{"compound": "CuNaS2SeTi", "space_group": "#63", "method": "r²SCAN", "absorptive part of the interband relative permittivity at 3 eV": 4.0, "absorptive part of the interband relative permittivity at 5 eV": 3.5}
{"compound": "In3NiRh2", "space_group": "#164", "method": "r²SCAN", "absorptive part of the interband relative permittivity at 0.5 eV": 66, "absorptive part of the interband relative permittivity at 0.75 eV": 21, "absorptive part of the interband relative permittivity at 1 eV": 14, "absorptive part of the interband relative permittivity at 1.25 eV": 12, "absorptive part of the interband relative permittivity at 1.5 eV": 13, "absorptive part of the interband relative permittivity at 2 eV": 12}
{"compound": "As2CaPd2Sr", "space_group": "#164", "method": "r²SCAN", "absorptive part of the interband relative permittivity at 0.5 eV": 2.1, "absorptive part of the interband relative permittivity at 0.75 eV": 8.4, "absorptive part of the interband relative permittivity at 1 eV": 21, "absorptive part of the interband relative permittivity at 1.25 eV": 4.1, "absorptive part of the interband relative permittivity at 1.5 eV": 2.0, "absorptive part of the interband relative permittivity at 2 eV": 9.7}
{"compound": "PtRbSi", "space_group": "#64", "method": "r²SCAN", "absorptive part of the interband relative permittivity at 0.5 eV": 22, "absorptive part of the interband relative permittivity at 0.75 eV": 26, "absorptive part of the interband relative permittivity at 1 eV": 31, "absorptive part of the interband relative permittivity at 1.25 eV": 14, "absorptive part of the interband relative permittivity at 1.5 eV": 12, "absorptive part of the interband relative permittivity at 2 eV": 7.6}